First-principles data

Crystal & Symmetry & Method & Result \\
\hline
monoclinic C8H7CuO2S & Pc & r²SCAN+rVV10 & energy above hull 202 meV/atom; cohesive energy 5.00 eV/atom; density 2.04 g/cm³ \\
monoclinic Tl2InAlSe4 & C2 & r²SCAN+rVV10 & energy above hull 61 meV/atom; cohesive energy 3.45 eV/atom; density 6.14 g/cm³; formation energy with spin-orbit coupling -0.673 eV/atom \\
hexagonal Rb3Na2CuP2 & P63/mmc & r²SCAN+rVV10 & energy above hull 18 meV/atom; cohesive energy 2.39 eV/atom; density 3.03 g/cm³ \\
orthorhombic GdSi3N5 & P212121 & DFT-r2SCAN & energy above hull 24 meV/atom; cohesive energy 6.09 eV/atom; density 5.03 g/cm³ \\